According to anisotropic Eliashberg theory in r²SCAN, N4ZnZr6 in Cmcm has an anisotropic Eliashberg Tc (r2SCAN) of 0.8 K.
According to anisotropic Eliashberg theory in r²SCAN, β-Ta in P42/mnm has an anisotropic Eliashberg Tc (r2SCAN) of 3.2 K. As measured, Ta (bcc, Im-3m) has a superconducting temperature of 4.47 K.